DFT results

| formula | symmetry | theory | remark | result |
|---|---|---|---|---|
| monoclinic Bi4S7Sb | Cm | r²SCAN+rVV10 | - | magnetic moment 0.00 μB per formula unit |
| triclinic CoMn2NbO6 | P1 | TM | another spin order may be lower | total magnetic moment 2.0 μB per formula unit |
| orthorhombic AgBaTe3Y | Cmcm | PBE | - | net moment per formula unit 0.00 μB |
| Cr6CoCu | P-6m2 | WC | another spin order may be lower | magnetic moment 0.91 μB/formula unit |
| tetragonal CoInMn2 | P4mm | PBEsol | doubtful; another spin order may be lower | magnetic moment 1.97 μB/formula unit |
| orthorhombic CrPRu | Pnma | r²SCAN | - | magnetic moment 0.00 μB/formula unit |
| Ti2PtAl3 | P63/mmc | r²SCAN | another spin order may be lower | net moment per formula unit 2.53 μB |
| trigonal Co3Ir2Ru | P3m1 | LAK | another spin order may be lower | net moment per formula unit 6.05 μB |
| orthorhombic barium zinc oxysulfide (BaZnOS) | Cmcm | r²SCAN+rVV10 | - | net moment per formula unit 0.00 μB |
| tetragonal Cr7Ir | I4/mmm | PBEsol | doubtful; another spin order may be lower | magnetic moment 1.14 μB per formula unit |
| rhombohedral OPtSr2 | R-3m | HSE06 | - | magnetic moment 0.00 μB/formula unit |
| cubic Cd3Pu | Pm-3m | HSE03 | not the ground state | magnetic moment 0.00 μB per formula unit |
| monoclinic AcTe3 | P2_1/m | r²SCAN+rVV10 | - | magnetic moment per formula unit 0.00 μB |
| tetragonal As2BaCo2 | I4/mmm | PBEsol | other calculations of this phase find no net moment | magnetic moment per formula unit 0.67 μB |
| CoNi2Ga | P4/mmm | OFR2 | - | net moment per formula unit 2.05 μB |
| tetragonal GePaTe | I4/mmm | r²SCAN+rVV10 | the magnetic order is undecided | magnetic moment 0.29 μB per formula unit |
| tetragonal CoCrKP2 | I-4m2 | r²SCAN | - | magnetic moment per formula unit 0.00 μB |
| monoclinic molybdenum trifluoride (MoF3) | C2/m | r²SCAN+rVV10 | - | total moment μ_tot 0.00 μB per formula unit |
| orthorhombic N4NiWZr | Imma | r²SCAN | - | total spin moment per formula unit 0.00 μB |
| trigonal PSScZn | P3m1 | r²SCAN | - | total spin moment 0.00 μB per formula unit |
| LiMg3Pt4 | P4/mmm | r²SCAN | - | net moment 0.00 μB/formula unit |
| CaB2C6 | P6/mmm | r²SCAN | - | total magnetic moment 0.00 μB per formula unit |
| Rh5PtNi2 | Cm | PBEsol | another spin order may be lower | total magnetic moment 2.57 μB per formula unit |
| monoclinic PbSe4Tl2Zr | C2/c | r²SCAN | - | magnetic moment 0.00 μB/formula unit |
| Cu2ZnSiSe4 | Pmn21 | HSEsol | - | total spin moment 0.00 μB per formula unit |
| rhombohedral Ga2Nd2Te | R-3m | r²SCAN | 4f moments left out | total magnetic moment 0.00 μB/formula unit |
| KLa2InO5 | I4/mcm | r²SCAN | - | net moment 0.00 μB/formula unit |
| orthorhombic Be2HgTe4Zn | P222_1 | r²SCAN+rVV10 | - | magnetic moment 0.00 μB/formula unit |
| alpha-N2SZr2 | - | LDA | - | total magnetic moment 0.00 μB/formula unit |
| cubic FeLa3Sb | Pm-3m | r²SCAN+rVV10 | - | total spin moment 0.00 μB per formula unit |
| tetragonal AsNaRu | P4/nmm | r²SCAN+rVV10 | - | net magnetic moment 0.00 μB per formula unit |
| DyV2O4 | Fddd | r²SCAN+U | 4f moments left out | magnetic moment 0.00 μB per formula unit |